DFT-HSE06 run on AgCuHgSiSe4 [I-4], Ag vacancy finished: (0/-) acceptor level above the valence band = 0.04 eV, (0/-) acceptor level below the conduction band = 0.81 eV
r2SCAN with HSE06 band edges run on Ga2SbP [I-42d], Sb_{i} center finished: (+/0) donor level above the valence band = 0.47 eV, (+/0) donor level below the conduction band = 1.13 eV
r2SCAN with HSE06 band edges run on tetragonal perovskite barium titanate, Ti_{i} center (remark: further charges may be stable; By its imaginary polar vibration the perfect crystal would distort at 0 K, and these numbers are for the undistorted form) finished: (4+/3+) transition level above the valence band = 2.33 eV
DFT-HSE06 run on InGaZnO4 [P2/m], Mg on Zn's site next to a vacancy of O, an ordered alloy finished: (2+/0) transition level above the valence band = 2.55 eV, (2+/0) transition level below the conduction band = 0.44 eV
r2SCAN with HSE06 band edges run on Sr2Bi2O2S3 [C2/m], F_{S} center, Wyck. 4i, x/a = 0.37, y/b = 0, z/c = 0.29 (remark: further charges may be stable) finished: (+/-) transition level above the valence band = 1.38 eV, (+/-) transition level below the conduction band = 0.70 eV
DFT-HSE06 run on c-silicon, (V_{Si} + F_{i}) complex finished: (+/0) donor level above the valence band = 0.37 eV, (+/0) donor level below the conduction band = 0.77 eV, (0/-) acceptor level above the valence band = 0.94 eV, (0/-) acceptor level below the conduction band = 0.21 eV
DD-RSH-CAM run on Ga4AsP3 [P-43m], H_{i} center finished: (+/-) transition level above the valence band = 1.20 eV, (+/-) transition level below the conduction band = 0.76 eV
DD-RSH-CAM run on SrTe3O8 [P42/m], V_{O} center, Wyckoff site 8k, x = 0.19, y = 0.59, z = 0.19 finished: (2+/0) transition level above the valence band = 1.99 eV, (2+/0) transition level below the conduction band = 2.55 eV
r2SCAN+rVV10 with HSE06 band edges run on germanium diselenide [Fdd2], As_{Ge} center, site 16b, x/a = 0.12, y/b = 0.14, z/c = -0.02 finished: (+/0) donor level above the valence band = 1.26 eV, (+/0) donor level below the conduction band = 1.23 eV, (0/-) acceptor level above the valence band = 1.41 eV, (0/-) acceptor level below the conduction band = 1.07 eV
DFT-r2SCAN run on bixbyite indium oxide, (C_{O} + Ge_{In}) complex (remark: the host may rearrange around C_O–Ge_In(+7); C_O–Ge_In(+7) may not be converged; the host may rearrange around C_O–Ge_In(+5); C_O–Ge_In(+5) may not be converged) finished: (7+/5+) transition level above the valence band = -0.02 eV
r2SCAN+rVV10 with HSE06 band edges run on K4GeSe4 [P-43n], Tb_{K} center, Wyck. 24i, x/a = 0.09, y/b = 0.35, z/c = 0.87 (remark: 4f levels left out) finished: (0/2-) transition level above the valence band = 2.65 eV, (0/2-) transition level below the conduction band = 0.58 eV
PBE0 run on monoclinic HfO2 [P21/c], Lu on Hf's site next to a vacancy of O finished: (+/0) donor level above the valence band = 4.28 eV, (0/-) acceptor level above the valence band = 4.90 eV, (-/2-) double acceptor level above the valence band = 5.99 eV
DFT-HSE06 run on ZnGa2S4 [P-42m], S on Ga's site finished: (3+/2+) triple donor level above the valence band = 0.45 eV, (3+/2+) triple donor level below the conduction band = 2.73 eV, (0/-) acceptor level above the valence band = 1.41 eV, (0/-) acceptor level below the conduction band = 1.76 eV, (-/3-) transition level above the valence band = 2.63 eV, (-/3-) transition level below the conduction band = 0.54 eV
DFT-r2SCAN run on corundum (alumina), (N_{O} + Cu_{i}) complex (remark: N_O–Cu_i(+5) may not be converged) finished: (5+/3+) transition level above the valence band = -1.08 eV
DD-RSH-CAM run on Ba2Zr7O16 [R-3], H_{i} center finished: (+/-) transition level above the valence band = 4.82 eV, (+/-) transition level below the conduction band = 1.67 eV
DD-RSH-CAM run on brownmillerite Sr2In2O5, Li_{Sr} center (remark: further charges may be stable) finished: (0/-) acceptor level above the valence band = 0.91 eV, (0/-) acceptor level below the conduction band = 2.65 eV